First-principles data

Sc5YN6 (space group P2/m) by DFT-PBEsol => formation energy -2.02 eV per atom
WCoYNaO6 (space group P21), neutral missing yttrium atom (v(Y)), relative to the pure elements, supercell of 40 atoms by DFT (r2SCAN) => formation energy 10.20 eV
CuKO (space group Cmcm) by HSE03 (remark: doubtful) => hole mass (harmonic mean over directions) 0.972 m_e
La8GeSb3Te4 (space group R-3m) by r²SCAN+rVV10 => interband ε2 (0.5 eV) 1.8, interband ε2 (0.75 eV) 0.88, interband ε2 (1 eV) 0.57, interband ε2 (1.25 eV) 1.4, interband ε2 (1.5 eV) 4.6, interband ε2 (2 eV) 5.6
Y6NiBr10 (space group P-1), (001) surface, 8.3 Å film by MACE-MPA-0 (machine-learned potential) => surface energy 0.06 J/m²
TcPt15S16 (space group I-4) by DFT (r2SCAN) => net magnetic moment 0.00 μB per atom
Sn2NbTi5 (space group I4/mmm) by DFT (r2SCAN) => states at the Fermi level 0.71 per eV per atom
Ni2LaAsN (space group Cmcm) by DFT (r2SCAN) => highest mode slope 6.0 cm-1/GPa, highest mode Gruneisen parameter 1.69, least Gruneisen parameter of modes from 50 cm-1 1.01, bulk modulus 148 GPa